Simulation summary

Calculations on a randomly mixed alloy of (Ba₀.₃₅Ca₀.₆₅)₂CuO₃ (Immm) with r²SCAN yield a mixing energy per atom (ΔE_mix) of 59.1 meV/atom, an alloy interaction parameter of 0.780 eV per shared site, a net spin magnetic moment per atom of 0.00 μ_B/atom, a mass per unit volume of 5.11 g/cm^3 and a relative volume of mixing ΔV_mix/V_Vegard of 1.1 %.
With r²SCAN, we obtain for a randomly mixed alloy of Cu₂ZnGe₀.₂₅Sn₀.₇₅S₄ (I4̄2m) a mixing energy per atom (ΔE_mix) of 2.2 meV/atom, an alloy interaction parameter of 0.095 eV per shared site, a mass per unit volume of 4.56 g/cm^3 and a relative volume of mixing ΔV_mix/V_Vegard of 0.0 %.
Calculations on a randomly mixed alloy of MoSeTe (P6₃/mmc) with r²SCAN+rVV10 yield a mixing energy per atom (ΔE_mix) of 14.8 meV/atom, an alloy interaction parameter of 0.089 eV per shared site, a mass per unit volume of 7.16 g/cm^3 and a relative volume of mixing ΔV_mix/V_Vegard of 1.4 %.
Calculations on a randomly mixed alloy of Ni₀.₂₅Zn₀.₇₅Pt (P4/mmm) with r²SCAN yield a mixing energy per atom (ΔE_mix) of 8.9 meV/atom, an alloy interaction parameter of 0.095 eV per shared site, a net spin magnetic moment per atom of 0.14 μ_B/atom, a mass per unit volume of 15.45 g/cm^3 and a relative volume of mixing ΔV_mix/V_Vegard of 0.1 %.
With r²SCAN, we obtain for a randomly mixed alloy of (Ba₀.₁₂₅Sr₀.₈₇₅)₂SiO₄ (Pnma) (remark: The cell didn't keep the structure that is given, since the atoms of one kind of site moved 0.35 Å together, so its values are those of a distorted form) a mixing energy per atom (ΔE_mix) of 1.7 meV/atom, an alloy interaction parameter of 0.055 eV per shared site, a mass per unit volume of 4.65 g/cm^3 and a relative volume of mixing ΔV_mix/V_Vegard of 0.9 %.
With r²SCAN+U, we obtain for a random alloy of LuV0.375Ni0.625O3 (Pnma) a mixing energy per atom (ΔE_mix) of -94.0 meV/atom, an alloy interaction parameter of -2.006 eV per shared site, a net spin magnetic moment per atom of 0.27 μ_B/atom, a mass per unit volume of 8.62 g/cm^3 and a relative volume of mixing ΔV_mix/V_Vegard of 2.0 %.
With r²SCAN, we obtain for a randomly mixed alloy of Y₀.₁Sc₀.₉VO₄ (I4₁/a) a mixing energy per atom (ΔE_mix) of 3.5 meV/atom, an alloy interaction parameter of 0.235 eV per shared site, a mass per unit volume of 4.31 g/cm^3 and a relative volume of mixing ΔV_mix/V_Vegard of 0.0 %.
With r²SCAN, we obtain for a randomly mixed alloy of Ti₁.₂₅Mn₃.₇₅Ge₃ (P6₃/mcm) a mixing energy per atom (ΔE_mix) of 8.1 meV/atom, an alloy interaction parameter of 0.069 eV per shared site, a net spin magnetic moment per atom of 1.46 μ_B/atom, a mass per unit volume of 6.77 g/cm^3 and a relative volume of mixing ΔV_mix/V_Vegard of 2.4 %.